r2SCAN meta-GGA run on monoclinic Y3Ni3Si (C2/m) finished: ρλ figure of merit along the worst transport axis = 35.4 ×10⁻¹⁶ Ω m²
r2SCAN meta-GGA run on monoclinic BaNi2Sn2 (C2/m) finished: ρλ figure of merit along the worst transport axis = 23.8 ×10⁻¹⁶ Ω m²
r2SCAN meta-GGA run on monoclinic ordered CaIrIn1.5Ga0.5 (Cm) finished: ρλ figure of merit along the worst transport axis = 33.4 ×10⁻¹⁶ Ω m²
r2SCAN meta-GGA run on tetragonal Ta2SiH (I4/mcm) finished: ρλ figure of merit along the worst transport axis = 16.9 ×10⁻¹⁶ Ω m²